MACE-MPA-0 (machine-learned potential) gives the Pd-Ni compound Pd5Ni7 (Cmmm) a unit cell volume of 311.1 Å³ and a number of atoms in the cell of 24.
r²SCAN predicts that the Sr-Ni-Cu-Ga compound SrNiCu2Ga4 (R-3m) has a unit cell volume (hexagonal axes) of 411.6 Å³ and a number of atoms in the cell of 24.